Simulation summary

r2SCAN+rVV10 run on Cs2NaAs7 (P1) finished: unit cell volume (Z = 1) = 322.6 Å³
DFT-HSE06 run on Na1 S1 Sc1 Se1 (R3m) finished: unit cell volume (hexagonal axes, Z = 3) = 287.9 Å³
DFT-r2SCAN run on PdIr3GeSi (Pmma) finished: unit cell volume = 171.8 Å³, number of atoms in the cell = 12
DFT-PBE run on cubic perovskite potassium metaniobate finished: unit cell volume = 65.24 Å³, number of formula units Z = 1
DFT-r2SCAN run on Zr5RhZn4 (P4/mmm) finished: unit cell volume = 182.0 Å³, number of formula units Z = 1
WC run on LuAg2Al (Fm-3m) finished: unit cell volume = 295.4 Å³, number of formula units Z = 4
DFT (LDA) run on 1T-platinum disulphide (remark: doubtful: it relaxed to a cell whose proportions differ from the given one's by over 8%) finished: unit cell volume = 49.53 Å³, number of atoms in the cell = 3, volume per atom = 16.51 Å³
BEEF-vdW run on Sb2 Se2 Te1 (C2/m) finished: unit cell volume = 316.7 Å³, number of formula units Z = 2
MACE-MPA-0 (machine-learned potential) run on RuTeSe (Pmn21) finished: unit cell volume = 126.9 Å³, number of atoms in the cell = 6, volume per atom = 21.14 Å³
DFT-HSE06 run on RbMoBr6 (R-3m) finished: unit cell volume (hexagonal axes) = 863.8 Å³, number of formula units Z = 3
r2SCAN+rVV10 run on In2AlAs3 (I-4m2) finished: unit cell volume = 314.0 Å³, number of formula units Z = 2
DFT-PBEsol run on La5 Sb8 Sc3 (R-3m) finished: unit cell volume (hexagonal axes) = 1445 Å³, number of formula units Z = 3
DFT-r2SCAN run on Al6 Zn1 Zr1 (P4/mmm) finished: unit cell volume (Z = 1) = 132.5 Å³
DFT-PBEsol run on FeOF (P41212) (remark: not the ground state; doubtful) finished: unit cell volume (Z = 4) = 121.3 Å³, volume per atom = 10.11 Å³
DFT-r2SCAN run on Se1 Te2 Y3 (I4/mmm) finished: unit cell volume = 332.0 Å³, number of atoms in the cell = 12
MACE-MPA-0 (machine-learned potential) run on Sn2ZrTiO6 (P4mm) (remark: doubtful: it relaxed to a cell whose proportions differ from the given one's by over 8%) finished: unit cell volume = 151.2 Å³, number of formula units Z = 1
DFT-PBEsol run on Al3 Ir1 Ni2 Y3 (P-62m) finished: unit cell volume (9 atoms) = 163.3 Å³
rev-vdW-DF2 run on Ga1 Ge2 Sb1 Se5 (P3m1) finished: unit cell volume (9 atoms) = 211.7 Å³
DFT-r2SCAN run on SrYMg4Pt2 (Amm2) finished: unit cell volume (16 atoms) = 368.5 Å³, volume per atom = 23.03 Å³
PET-OMat-S (machine-learned potential) run on Cs2 I6 Pb1 V1 (Fm-3m) finished: unit cell volume = 1794 Å³, number of formula units Z = 4, volume per atom = 44.86 Å³
HSE03 run on Mo3 Ta1 (Immm) finished: unit cell volume (Z = 4) = 255.7 Å³, volume per atom = 15.98 Å³
DFT-r2SCAN run on CaZn5 (P6/mmm) finished: unit cell volume = 102.1 Å³, number of formula units Z = 1
DFT-PBEsol run on PbPd6Bi (P4/mmm) finished: unit cell volume (Z = 1) = 132.9 Å³
DFT-PBEsol run on Sc1 Zn4 Zr1 (P63mc) finished: unit cell volume = 193.1 Å³, number of atoms in the cell = 12, volume per atom = 16.09 Å³
DFT-r2SCAN run on rubidium monouranate (I4/mmm) finished: unit cell volume (Z = 2) = 265.4 Å³
HSE12s+SOC run on La1 Pt1 (P63/mmc) finished: unit cell volume = 106.3 Å³, number of formula units Z = 2
r2SCAN+rVV10 run on C11H9CdN7O4 (P-1) finished: unit cell volume = 652.8 Å³, number of formula units Z = 2
PBE+D3(BJ) run on Bi3 Sb1 Te6 (Pm) finished: unit cell volume (Z = 1) = 335.7 Å³
DFT-PBE run on Ge1 O6 Si2 (C2) finished: unit cell volume = 245.9 Å³, number of formula units Z = 2
HISS run on CaPdNiP2 (F222) finished: unit cell volume = 304.4 Å³, number of atoms in the cell = 20
r2SCAN+rVV10 run on Eu1 Pb1 S2 (P4/mmm) finished: unit cell volume (4 atoms) = 103.2 Å³
DFT-r2SCAN run on KIr2Ge2 (I4/mmm) finished: unit cell volume (10 atoms) = 196.8 Å³